Calculated properties

hexagonal MgZnSn (space group P6_3/mmc); PET-OMAD-S (machine-learned potential); lowest zone-centre optic mode frequency (negative when imaginary): 65.19 1/cm
Mg3CdO4 (space group Pmn21), (010) surface, ending in MgCdO over O; DFT (r2SCAN); E_surf: 1.2 J m⁻²